Calculated properties

Calculations on antimony sulfochloride (SbSCl) (Pnma) with a calculation of effective masses (r2SCAN on HSE06+D3's structure, without spin-orbit coupling) yield a mean hole mass of 0.71 mₑ, a density-of-states mass of the electrons of 1.22 mₑ, an electron mass in the lightest direction in r2SCAN of 0.30 mₑ, an electron mass in the heaviest direction of 1.72 mₑ, an electrons' distance to the next band at their edge of 0.39 eV and a density-of-states mass of the holes of 1.14 mₑ.
Calculations on AlInO3 (P63/mmc) with a calculation of effective masses (r2SCAN on HSE06's structure, without spin-orbit coupling) yield a mean hole mass of 2.01 mₑ, a density-of-states mass of the electrons of 0.30 mₑ, an electron mass in the lightest direction of 0.30 mₑ, an electron mass in the heaviest direction of 0.31 mₑ, an electrons' distance to the next band at their edge of 1.77 eV and a density-of-states mass of the holes of 6.20 mₑ.
Calculations on AuLi3S2 (Ibam) with r2SCAN+D4, averaged at 300 K yield a mean hole mass of 0.48 mₑ.
With r2SCAN+rVV10, averaged at 300 K, we obtain for Bi2PdRuTh2 (P-4m2) a mean hole mass of 0.63 mₑ.
With a calculation of effective masses (r2SCAN on HSE06's structure, without spin-orbit coupling), we obtain for Ba2LuSbO6 (Fm-3m) a mean hole mass of 2.76 mₑ, a density-of-states mass of the electrons of 0.37 mₑ, an electron mass in the lightest direction of 0.38 mₑ, an electron mass in the heaviest direction of 0.38 mₑ, an electrons' distance to the next band at their edge of 0.87 eV and a density-of-states mass of the holes of 8.77 mₑ.
With r2SCAN, averaged at 300 K, we obtain for PtTl2As2S6 (P-3) a mean hole mass of 1.84 mₑ.
With r2SCAN+rVV10, averaged at 300 K, we obtain for Cu2ICl (I-42d) a mean hole mass of 1.42 mₑ.
With r2SCAN+rVV10, averaged at 300 K, we obtain for Ag3RbTe2 (C2/m) a mean hole mass of 0.51 mₑ.
With r2SCAN, averaged at 300 K, we obtain for TaMg2TlO6 (R3) a mean hole mass of 2.23 mₑ.
Calculations on BiSbBr2 (C2/m) with r2SCAN+rVV10, averaged at 300 K yield a mean hole mass of 0.44 mₑ.
Calculations on ZnRbP (P4/nmm) with r2SCAN+rVV10, averaged at 300 K yield a mean hole mass of 0.50 mₑ.
Calculations on RbNaPb2O3 (R32) with r2SCAN, averaged at 300 K yield a mean hole mass of 0.78 mₑ.
With r2SCAN+rVV10, averaged at 300 K, we obtain for Ge3As2Te6 (R-3m) a mean hole mass of 0.20 mₑ.
Calculations on thallium indium disulfide (TlInS2) (R-3m) with r2SCAN, averaged at 300 K yield a mean hole mass of 0.38 mₑ.
Calculations on 6H-silicon carbide with r2SCAN+rVV10, averaged at 300 K yield a mean hole mass of 1.20 mₑ. Measurements on it find a hole mass of 1 m_e (6H, single overall value).
Calculations on ringwoodite (magnesium orthosilicate) with a calculation of effective masses (r2SCAN on HSE06's structure, without spin-orbit coupling) yield a mean hole mass of 4.26 mₑ, a density-of-states mass of the electrons of 0.41 mₑ, an electron mass in the lightest direction of 0.41 mₑ, an electron mass in the heaviest direction of 0.41 mₑ, an electrons' distance to the next band at their edge of 1.93 eV and a density-of-states mass of the holes of 23.09 mₑ.
With r2SCAN+rVV10, averaged at 300 K, we obtain for Zn2AsPSe6 (R3) a mean hole mass of 0.75 mₑ.
With r2SCAN, averaged at 300 K, we obtain for CsKP3 (Fmmm) a mean hole mass of 0.80 mₑ.
Calculations on TaLaRa2O6 (R-3) with a calculation of effective masses (r2SCAN on HSE06's structure, without spin-orbit coupling) yield a mean hole mass of 3.16 mₑ, a density-of-states mass of the electrons of 2.51 mₑ, an electron mass in the lightest direction of 0.72 mₑ, an electron mass in the heaviest direction of 0.72 mₑ, an electrons' distance to the next band at their edge of 1.62 eV and a density-of-states mass of the holes of 12.00 mₑ.
Calculations on ZnSb2O4 (I222) with r2SCAN+rVV10, averaged at 300 K yield a mean hole mass of 1.19 mₑ.
Calculations on MnGe3Te4 (Pm) with r2SCAN+rVV10, averaged at 300 K yield a mean hole mass of 0.23 mₑ.
With r2SCAN, averaged at 300 K, we obtain for CuGaSnSe4 (I-4) a mean hole mass of 0.91 mₑ.
Calculations on Tl2Zn3SeS4 (R3m) with r2SCAN+rVV10, averaged at 300 K yield a mean hole mass of 1.05 mₑ.